Compound & Symmetry & Theory & Result \\
\hline
HgC$_{2}$N$_{3}$ & P$\bar{1}$, triclinic & optB86b-vdW & unit cell volume 188.8 Å³; number of atoms in the cell 12; volume per atom 15.73 Å³ \\
BeCsPSe$_{4}$ & I$\bar{4}$, tetragonal & r2SCAN+rVV10 & unit cell volume 398.7 Å³; number of formula units Z 2 \\